compound	space group	method	result
SrMnSi	P4/nmm	r²SCAN	unit cell volume (6 atoms) 140.8 Å³
Sr2CN2H2	P-3m1	r²SCAN	volume of the unit cell 118.9 Å³; number of formula units Z 1
Tl4Nb2S11	P-1	PBEsol	cell volume V (Z = 2) 847.6 Å³
Zn₂Al	Fm3̄m, no. 225	optB88-vdW	cell volume V (Z = 4) 218.6 Å³
Sn₂TeBr₂	P3̄m1, no. 164	r2SCAN+rVV10	conventional cell volume 165.5 Å³; number of atoms in the cell 5
HfO₂	P4₂/nmc, no. 137	optB88-vdW	unit cell volume (Z = 2) 66.35 Å³; volume per atom 11.06 Å³
Ca2RuO4	P21/c	r²SCAN	unit-cell volume (Z = 2) 175.7 Å³
Ni₅Cu₇	P3m1, no. 156	PBEsol	unit cell volume (12 atoms) 130.9 Å³; volume per atom 10.91 Å³
Ti₃Cu₄Ge₂	P6̄2m, no. 189	MACE-MPA-0 (machine-learned potential)	volume of the conventional unit cell (9 atoms) 128.7 Å³
Ca₂ZnAsN	P4/mmm, no. 123	HSE06	unit cell volume 92.95 Å³; number of formula units Z 1
MnFeF₄	I4₁md, no. 109	r2SCAN+U+rVV10	conventional cell volume 302.2 Å³; number of formula units Z 4
Mg2GeO4	Fd-3m	LDA	cell volume (Z = 8) 554.4 Å³
VZrPt₂S₈	P3m1, no. 156	r2SCAN+D3(BJ)	unit cell volume 231.4 Å³; number of atoms in the cell 12
CdCuTiSe4	I-4	LDA	unit cell volume (14 atoms) 324.2 Å³
TiMo₂NbTe₇Se	Pm, no. 6	rev-vdW-DF2	volume of the conventional unit cell (Z = 1) 303.7 Å³
ZrSeS₄	P2/m, no. 10	optB88-vdW	unit cell volume (Z = 1) 134.0 Å³
Ba2SrNb3O9	P-3m1	PBE	unit cell volume 207.8 Å³; number of formula units Z 1
PdCuZn	Cmcm	r²SCAN	volume of the unit cell 158.2 Å³; number of atoms in the cell 12
La₅Zn₂O₂	Ima2, no. 46	r2SCAN+rVV10	unit cell volume 935.3 Å³; number of atoms in the cell 36
TaCu₂Al₃	P4/mmm, no. 123	r²SCAN	volume of the conventional unit cell 84.47 Å³; number of atoms in the cell 6
Ca₂SeS₂	C2/m, no. 12	r²SCAN	cell volume V (10 atoms) 239.1 Å³; volume per atom 23.91 Å³
K3RbSeTe4	R3m	PBE	unit cell volume (hexagonal axes, Z = 3) 1172 Å³; volume per atom 43.41 Å³
KErO₂	R3̄m, no. 166	r²SCAN	cell volume V (hexagonal axes) 189.5 Å³; number of formula units Z 3
Ca₂AuAs	Fm3̄m, no. 225	r²SCAN	volume of the conventional unit cell 377.0 Å³; number of formula units Z 4